Crystal & Symmetry & Theory & Result \\
\hline
Sc$_{4}$Sb$_{2}$O & I4/mmm & DFT (r2SCAN) & Sc 3d projected DOS at the Fermi level (states/eV per Sc atom) 0.83; Sb 5s projected DOS at the Fermi level (states/eV per Sb atom) 0.003; Sb 5p projected DOS at the Fermi level (states/eV per Sb atom) 0.049; O 2p projected DOS at the Fermi level (states/eV per O atom) 0.036 \\
Sr$_{2}$Pt$_{2}$In$_{3}$ & C2/m & DFT (r2SCAN) & Sr 4d projected DOS at the Fermi level (states/eV per Sr atom) 0.33; Pt 5d projected DOS at the Fermi level (states/eV per Pt atom) 0.19; In 5s projected DOS at the Fermi level (states/eV per In atom) 0.047; In 5p projected DOS at the Fermi level (states/eV per In atom) 0.43 \\
SrPd3Ag2 & P6/mmm & DFT (r2SCAN) & Sr 4d projected DOS at the Fermi level (states/eV per Sr atom) 0.16; Pd 4d projected DOS at the Fermi level (states/eV per Pd atom) 0.38; Ag 4d projected DOS at the Fermi level (states/eV per Ag atom) 0.037 \\
Ti$_{2}$Nb & P2$_{1}$/m & DFT (r2SCAN) & Ti 3d projected DOS at the Fermi level (states/eV per Ti atom) 1.08; Nb 4d projected DOS at the Fermi level (states/eV per Nb atom) 0.87 \\
Hf$_{2}$PdZn$_{3}$ & Fmmm & DFT (r2SCAN) & Hf 5d projected DOS at the Fermi level (states/eV per Hf atom) 1.37; Pd 4d projected DOS at the Fermi level (states/eV per Pd atom) 0.29; Zn 3d projected DOS at the Fermi level (states/eV per Zn atom) 0.020 \\
Ni$_{4}$InSb$_{12}$ & Im$\bar{3}$ & DFT (r2SCAN) & Ni 3d projected DOS at the Fermi level (states/eV per Ni atom) 0.67; In 5s projected DOS at the Fermi level (states/eV per In atom) 0.042; In 5p projected DOS at the Fermi level (states/eV per In atom) 0.38; Sb 5s projected DOS at the Fermi level (states/eV per Sb atom) 0.096; Sb 5p projected DOS at the Fermi level (states/eV per Sb atom) 0.38 \\
V$_{6}$FeSi & Pm$\bar{3}$ & DFT (r2SCAN) & V 3d projected DOS at the Fermi level (states/eV per V atom) 0.92; Fe 3d projected DOS at the Fermi level (states/eV per Fe atom) 0.45; Si 3p projected DOS at the Fermi level (states/eV per Si atom) 0.13 \\
RhCu3Zn6 & P21/m & DFT (r2SCAN) & Rh 4d projected DOS at the Fermi level (states/eV per Rh atom) 0.47; Cu 3d projected DOS at the Fermi level (states/eV per Cu atom) 0.063; Zn 3d projected DOS at the Fermi level (states/eV per Zn atom) 0.008 \\
LaCu$_{10}$In & Pmmm & DFT (r2SCAN) & La 5d projected DOS at the Fermi level (states/eV per La atom) 0.95; La 4f projected DOS at the Fermi level (states/eV per La atom) 0.089; Cu 3d projected DOS at the Fermi level (states/eV per Cu atom) 0.10; In 5s projected DOS at the Fermi level (states/eV per In atom) 0.12; In 5p projected DOS at the Fermi level (states/eV per In atom) 0.74 \\
TiNbCr & Imma & DFT (r2SCAN) & Ti 3d projected DOS at the Fermi level (states/eV per Ti atom) 1.21; Nb 4d projected DOS at the Fermi level (states/eV per Nb atom) 0.59; Cr 3d projected DOS at the Fermi level (states/eV per Cr atom) 0.76 \\
In$_{3}$Ga$_{4}$Sn & Pmmn & DFT (r2SCAN) & In 5s projected DOS at the Fermi level (states/eV per In atom) 0.12; In 5p projected DOS at the Fermi level (states/eV per In atom) 0.31; Ga 4s projected DOS at the Fermi level (states/eV per Ga atom) 0.087; Ga 4p projected DOS at the Fermi level (states/eV per Ga atom) 0.33; Sn 5s projected DOS at the Fermi level (states/eV per Sn atom) 0.087; Sn 5p projected DOS at the Fermi level (states/eV per Sn atom) 0.39 \\
Sn$_{6}$AsTe$_{3}$S$_{2}$ & C2/m & r2SCAN+rVV10 & Sn 5s projected DOS at the Fermi level (states/eV per Sn atom) 0.14; Sn 5p projected DOS at the Fermi level (states/eV per Sn atom) 0.14; As 4s projected DOS at the Fermi level (states/eV per As atom) 0.020; As 4p projected DOS at the Fermi level (states/eV per As atom) 0.53; Te 5s projected DOS at the Fermi level (states/eV per Te atom) 0.017; Te 5p projected DOS at the Fermi level (states/eV per Te atom) 0.26 \\